{"compound": "NaHoS2", "space_group": "R-3m", "method": "DFT-r2SCAN", "remark": "not the ground state", "unit cell volume (hexagonal axes, Z = 3) [Å³]": 268.9, "volume per atom [Å³]": 22.40}
{"compound": "Y3Ca3As2PS3", "space_group": "Cm", "method": "PET-MAD-S 1.6 (machine-learned potential)", "unit cell volume (24 atoms) [Å³]": 578.6, "volume per atom [Å³]": 24.11}
{"compound": "SnHfO4", "space_group": "P21/m", "method": "DFT-PBE", "unit cell volume [Å³]": 142.6, "number of formula units Z": 2, "volume per atom [Å³]": 11.88}
{"compound": "ReMoS4", "space_group": "Pmma", "method": "PBE+D3(BJ)", "unit cell volume [Å³]": 204.2, "number of formula units Z": 2}
{"compound": "AlZnNi3Y", "space_group": "P2/m", "method": "DFT-PBEsol", "unit cell volume [Å³]": 85.79, "number of formula units Z": 1}
{"compound": "Hg2AsI", "space_group": "R3m", "method": "PBE+D3(BJ)", "unit cell volume (hexagonal axes) [Å³]": 407.8, "number of formula units Z": 3}
{"compound": "VGaCs2F6", "space_group": "R-3m", "method": "r2SCAN+U", "unit cell volume (hexagonal axes) [Å³]": 547.5, "number of formula units Z": 3}
{"compound": "SnSiC2", "space_group": "P-4m2", "method": "DFT-PBE", "unit cell volume [Å³]": 52.77, "number of atoms in the cell": 4}
{"compound": "RePr2C2", "space_group": "Pnma", "method": "DFT-r2SCAN", "unit cell volume [Å³]": 375.8, "number of atoms in the cell": 20, "volume per atom [Å³]": 18.79}
{"compound": "GaP", "space_group": "I4mm", "method": "PET-OMAD-S (machine-learned potential)", "unit cell volume [Å³]": 70.88, "number of atoms in the cell": 4, "volume per atom [Å³]": 17.72}
{"compound": "barium disulfide (BaS2)", "space_group": "Immm", "method": "DFT-PBEsol", "unit cell volume (Z = 2) [Å³]": 174.1, "volume per atom [Å³]": 29.02}
{"compound": "SnSi7", "space_group": "R3", "method": "GFN1-xTB (tight binding)", "unit cell volume (hexagonal axes) [Å³]": 492.6, "number of formula units Z": 3}
{"compound": "scandium oxide chloride (ScOCl)", "space_group": "P4/nmm", "method": "DFT-r2SCAN", "unit cell volume [Å³]": 100.1, "number of formula units Z": 2}
{"compound": "Al6Cu2YLa", "space_group": "Amm2", "method": "DFT-r2SCAN", "unit cell volume (20 atoms) [Å³]": 376.5}
{"compound": "Au2S2IBr", "space_group": "P1", "method": "optB88-vdW", "unit cell volume [Å³]": 165.1, "number of atoms in the cell": 6}
{"compound": "gamma-Rh2SrAs2", "method": "DFT-r2SCAN", "unit cell volume (10 atoms) [Å³]": 199.2, "volume per atom [Å³]": 19.92}